DFT results

formula & symmetry & case & theory & remark & result \\
\hline
CuInO(AsO4) & P-1 & - & r²SCAN+rVV10 & - & formation energy from the elements -1.43 eV/atom \\
SrCaZn2 & Pmc21 & - & r²SCAN & - & Sr 4d contribution to N(E_F) in states per eV per Sr atom 0.91; Ca 3d contribution to N(E_F) in states per eV per Ca atom 0.61; Zn 3d contribution to N(E_F) in states per eV per Zn atom 0.006 \\
HoRuB2 & Pnma & - & PBEsol with the coupling to phonons & - & Sommerfeld constant γ 13.32 mJ/(mol K²) \\
spinel MgCo2O4 & - & - & r²SCAN+U & - & highest phonon frequency ω_max 748 cm^-1; highest LO phonon frequency at Γ 748 cm^-1; average phonon frequency ⟨ω⟩ 459 cm^-1; Debye temperature θ_D from the average phonon frequency 881 K; largest phonon band gap 26 cm^-1; E_ZPE 85.4 meV per atom \\
Sr2MgAg2Zn & Ibam & - & r²SCAN & - & visible light transmission (VLT) through a 10 nm film 36 %; spectral width of the hyperbolic regime 0.00 eV; interband ε_2 averaged over 800–2500 nm 30 \\
CaMoF6 & C2/m & - & HSE & - & calculated energy gap 2.28 eV \\
Ba32Ga12O & P-1 & (001) facet & RPBE & relaxed again to a volume 12% larger than its try's & nitrogen adsorption energy calculated with the RPBE functional -1.22 eV \\
CsKNbCl6 & P-31c & - & r²SCAN+rVV10 & - & formation energy from the elements -1.92 eV/atom \\